First-principles data

Crystal & Symmetry & Theory & Remark & Barrier to splitting adsorbed NH3 in r2SCAN [eV] & Barrier to splitting gaseous NH3 in r2SCAN [eV] & Energy of NH3's fragments side by side in r2SCAN [eV] & Transition-state energy for splitting NH3 in r2SCAN [eV] \\
\hline
(0001)-oriented rhombohedral GeSb$_{3}$Se$_{6}$ surface & R3 & r2SCAN meta-GGA & on the GeSb side of (0001), N next to Ge, H to Se & 1.16 & 0.84 & 0.71 & 0.838 \\